First-principles data

vdW-DF-cx run on Pd9Fe2Hf (P-3m1) (remark: not the ground state; doubtful: it includes the strain energy of another functional's geometry) finished: ΔH_mix relative to FePd3 (Pm-3m) and HfPd3 (Pm-3m) = 10.50 meV atom⁻¹